Calculated properties

MoCo (P4/mmm), +2% biaxial strain in (001), no Poisson relaxation; r2SCAN meta-GGA; average nearest-neighbor distance: 2.639 Å; minimum distance from Mo to its nearest neighbors: 2.639 Å; longest Mo bond length in the first coordination shell: 2.678 Å
Y<sub>2</sub>Mo<sub>2</sub>O<sub>7</sub> (Fd-3m), +2% biaxial strain in (001), no Poisson relaxation; r2SCAN meta-GGA; average nearest-neighbor distance: 2.102 Å; minimum distance from O to its nearest neighbors: 2.044 Å; longest O bond length in the first coordination shell: 2.254 Å
Y<sub>2</sub>ScAu (Imm2), (1 0 0) surface, 10.7 Å thick; r2SCAN meta-GGA; average nearest-neighbor distance: 2.873 Å; vertical distance between the film's topmost and bottommost nuclei: 9.029 Å; shortest interatomic contact: 2.653 Å
K<sub>2</sub>AuCoO<sub>4</sub> (Amm2), (0 1 0) surface, 6.6 Å thick; HSE06 hybrid DFT; average nearest-neighbor distance: 2.036 Å; vertical distance between the film's topmost and bottommost nuclei: 4.385 Å; shortest interatomic contact: 1.818 Å
Hf<sub>4</sub>Pd (I4/mmm), same cell size and shape as Ti<sub>4</sub>Pd; r2SCAN meta-GGA; average nearest-neighbor distance: 2.753 Å; mean bond length between the Hf site and its 14 nearest neighbours: 2.981 Å
HgZnCdSe3 (Cc), +2% uniaxial strain along [010], other dimensions held; HSE06 hybrid DFT; average nearest-neighbor distance: 2.552 Å; minimum distance from Zn to its nearest neighbors: 2.486 Å; longest Zn bond length in the first coordination shell: 2.508 Å
Fe<sub>6</sub>Co, (11-20) slab, thickness ≈ 10 Å, indexed as {321} in the underlying cubic cell, Ru substituted for the outermost Fe; DFT (PBEsol); average nearest-neighbor distance: 2.396 Å; thickness excluding van der Waals radii: 9.868 Å; d<sub>NN</sub> between a substituted site and the rest of the film: 2.436 Å
Sc4PtAu2Zn (R-3m), (11-20) surface, 7.0 Å film; r2SCAN meta-GGA; average nearest-neighbor distance: 2.771 Å; vertical distance between the film's topmost and bottommost nuclei: 4.862 Å; shortest interatomic contact: 2.669 Å
A15 V<sub>3</sub>Pt, +2% biaxial strain in (001), no Poisson relaxation; r2SCAN meta-GGA; average nearest-neighbor distance: 2.484 Å; minimum distance from Pt to its nearest neighbors: 2.691 Å; longest Pt bond length in the first coordination shell: 2.727 Å
Mo<sub>5</sub>Pd (P4/mmm), same cell size and shape as Ta<sub>5</sub>Pd; r2SCAN meta-GGA; average nearest-neighbor distance: 2.796 Å; mean bond length between the Mo site and its 14 nearest neighbours: 3.017 Å
Fe3PtPdNi7 (Pmmm), +1.8% shear strain between [010] and [001]; r2SCAN meta-GGA; average nearest-neighbor distance: 2.480 Å; minimum distance from Pd to its nearest neighbors: 2.594 Å; longest Pd bond length in the first coordination shell: 2.686 Å